{"compound": "tetragonal YB₄ (001)/bcc Mo (100) interface", "method": "r2SCAN+rVV10", "work of interfacial separation [J/m2]": 5.65, "shortest interatomic distance across the interface [angstrom]": 2.17, "work function difference (YB₄ minus Mo) [eV]": 0.74}
{"compound": "tetragonal AgLaOS (001)/trigonal La₂O₃ (0001) interface", "method": "r2SCAN+rVV10", "work of interfacial separation [J/m2]": 0.808, "shortest interatomic distance across the interface [angstrom]": 2.24}
{"compound": "CsCl-type SmRh (110)/Td-WTe₂ (001) interface", "method": "r2SCAN+rVV10", "work of interfacial separation [J/m2]": 1.24, "shortest interatomic distance across the interface [angstrom]": 2.66, "work function difference (SmRh minus WTe₂) [eV]": -1.30}
{"compound": "orthorhombic ZrGeTe₄ (010)/orthorhombic Bi₂TeO₆ (010) interface", "method": "r2SCAN+rVV10", "work of interfacial separation [J/m2]": 0.234, "shortest interatomic distance across the interface [angstrom]": 2.12, "interfacial dipole [eV]": -0.363}
{"compound": "monoclinic MoO₂ (010)/cubic SrTl (111) interface", "method": "r2SCAN+rVV10", "work of interfacial separation [J/m2]": 2.08, "shortest interatomic distance across the interface [angstrom]": 2.26, "work function difference (MoO₂ minus SrTl) [eV]": 3.51}
{"compound": "tetragonal HfO₂ (100)/orthorhombic perovskite NaMgF₃ (010) interface", "method": "r2SCAN+rVV10", "work of interfacial separation [J/m2]": 1.37, "shortest interatomic distance across the interface [angstrom]": 2.06, "interfacial dipole [eV]": 0.07}
{"compound": "Fm-3m MgS(100) on P4mm PbTiO3(100)", "method": "r2SCAN+rVV10", "work of interfacial separation [J/m2]": 0.694, "shortest interatomic distance across the interface [angstrom]": 2.09, "interfacial dipole [eV]": 0.476}
{"compound": "hexagonal C (0001)/monoclinic Ga₂O₃ (100) interface", "method": "r2SCAN+rVV10", "remark": "this method failed a lab check: work of separation", "work of interfacial separation [J/m2]": 0.376}
{"compound": "monoclinic ZnAs₂ (100)/rhombohedral BiI₃ (011̄2) interface", "method": "r2SCAN+rVV10", "work of interfacial separation [J/m2]": 0.55, "shortest interatomic distance across the interface [angstrom]": 2.75, "interfacial dipole [eV]": -0.33}
{"compound": "Mn5Si3-type Y₅Si₃ (0001)/hexagonal Mg (0001) interface", "method": "r2SCAN+rVV10", "work of interfacial separation [J/m2]": 1.52, "shortest interatomic distance across the interface [angstrom]": 2.97, "work function difference (Y₅Si₃ minus Mg) [eV]": -1.40}
{"compound": "Cr (110)/MoO₃ (100) (molybdite structure) interface", "method": "r2SCAN+rVV10", "remark": "this method failed its lab check", "work of separation (WoS) [J/m2]": 2.68, "Wad (capped at 2γ_metal) [J/m2]": 2.68, "Young contact angle θY [°]": 98}
{"compound": "body-centered tetragonal In (101)/orthorhombic PtGe₂ (110) interface", "method": "r2SCAN+rVV10", "work of interfacial separation [J/m2]": 1.23, "shortest interatomic distance across the interface [angstrom]": 2.72, "work function difference (In minus PtGe₂) [eV]": -0.504}
{"compound": "tetragonal SrS₂ (112)/rhombohedral RbHoS₂ (101̄4) interface", "method": "r2SCAN+rVV10", "work of interfacial separation [J/m2]": 0.68, "shortest interatomic distance across the interface [angstrom]": 2.76, "interfacial dipole [eV]": 0.31}
{"compound": "cubic BP (110)/cubic ScNiBi (110) interface", "method": "r2SCAN+rVV10", "work of interfacial separation [J/m2]": 2.06, "shortest interatomic distance across the interface [angstrom]": 2.16, "interfacial dipole [eV]": 1.48}
{"compound": "rhombohedral As (0001)/monoclinic CuAl (001) interface", "method": "r2SCAN+rVV10", "work of interfacial separation [J/m2]": 1.16, "shortest interatomic distance across the interface [angstrom]": 2.30, "work function difference (As minus CuAl) [eV]": 0.000914}
{"compound": "rock-salt LiF (100)/tetragonal Cu₂WS₄ (001) interface", "method": "r2SCAN+rVV10", "work of interfacial separation [J/m2]": 0.241, "shortest interatomic distance across the interface [angstrom]": 2.90, "interfacial dipole [eV]": -0.0872}
{"compound": "Pnma ThS2(100) on F-43m InP(110)", "method": "r2SCAN+rVV10", "work of interfacial separation [J/m2]": 0.447, "shortest interatomic distance across the interface [angstrom]": 2.10}
{"compound": "tetragonal AgInSe₂ (110)/monoclinic TiS₃ (001) interface", "method": "r2SCAN+rVV10", "work of interfacial separation [J/m2]": 0.23, "shortest interatomic distance across the interface [angstrom]": 3.38, "interfacial dipole [eV]": 0.03}
{"compound": "TiO₂ (101) [P4₂/mnm]/hexagonal SrAgP (101̄2) interface", "method": "r2SCAN+rVV10", "work of interfacial separation [J/m2]": 1.20, "shortest interatomic distance across the interface [angstrom]": 2.31, "interfacial dipole [eV]": 1.16}
{"compound": "monoclinic Ir₄Si₅ (001)/tetragonal BaS₃ (100) interface", "method": "r2SCAN+rVV10", "remark": "this method failed a lab check: work of separation", "work of interfacial separation [J/m2]": 1.53}
{"compound": "tetragonal Ta₂Si (101)/cubic TiC (100) interface", "method": "r2SCAN+rVV10", "work of interfacial separation [J/m2]": 3.59, "shortest interatomic distance across the interface [angstrom]": 2.01, "work function difference (Ta₂Si minus TiC) [eV]": -0.519}
{"compound": "hexagonal AuSn (101̄0)/tetragonal ZnGeAs₂ (101) interface", "method": "r2SCAN+rVV10", "remark": "this method failed a lab check: work of separation", "work of interfacial separation [J/m2]": 1.06}
{"compound": "P6/mmm VB2(10-11) on Fm-3m Au(110)", "method": "r2SCAN+rVV10", "work of interfacial separation [J/m2]": 2.62, "shortest interatomic distance across the interface [angstrom]": 2.20, "work function difference (VB₂ minus Au) [eV]": -0.288}
{"compound": "Pm-3m FeCo(110) on F-43m BeTe(110)", "method": "r2SCAN+rVV10", "remark": "this method failed a lab check: work of separation", "work of interfacial separation [J/m2]": 1.81}
{"compound": "cubic SrTiO₃ (100)/cubic ZnS (100) interface, lattice match 2", "method": "r2SCAN+rVV10", "work of interfacial separation [J/m2]": 1.14, "shortest interatomic distance across the interface [angstrom]": 1.94, "interfacial dipole [eV]": -0.150}
{"compound": "skutterudite IrAs₃ (110)/orthorhombic BaGeO₃ (001) interface", "method": "r2SCAN+rVV10", "work of interfacial separation [J/m2]": 0.63, "shortest interatomic distance across the interface [angstrom]": 2.02, "interfacial dipole [eV]": 1.66}
{"compound": "tetragonal Ir₃Si (001)/rhombohedral Bi₂Te₃ (0001) interface", "method": "r2SCAN+rVV10", "remark": "this method failed a lab check: work of separation", "work of interfacial separation [J/m2]": 2.46}
{"compound": "rock-salt KF (100)/pyroxene-type BiGaO₃ (001) interface", "method": "r2SCAN+rVV10", "work of interfacial separation [J/m2]": 0.490, "shortest interatomic distance across the interface [angstrom]": 2.61, "interfacial dipole [eV]": -1.69}
{"compound": "cubic YbHg (111)/trigonal BaMg₂As₂ (0001) interface", "method": "r2SCAN+rVV10", "remark": "this method failed a lab check: work of separation", "work of interfacial separation [J/m2]": 1.08}
{"compound": "rhombohedral KLaO₂ (101̄4)/cubic CaS (100) interface", "method": "r2SCAN+rVV10", "work of interfacial separation [J/m2]": 0.462, "shortest interatomic distance across the interface [angstrom]": 2.27, "interfacial dipole [eV]": -0.943}
{"compound": "P42/mnm ZnF2(110) on I-42d CdGeAs2(101)", "method": "r2SCAN+rVV10", "work of interfacial separation [J/m2]": 0.493, "shortest interatomic distance across the interface [angstrom]": 2.30, "interfacial dipole [eV]": 0.692}
{"compound": "fcc Rh (100)/tetragonal Ba₃In₂O₆ (001) interface", "method": "r2SCAN+rVV10", "remark": "this method failed a lab check: work of separation", "work of interfacial separation [J/m2]": 1.26}